crystal, symmetry, functional, average formation energy E_f for a vacancy set [eV]
Hf5Si3, I4/mcm, r²SCAN, 1.95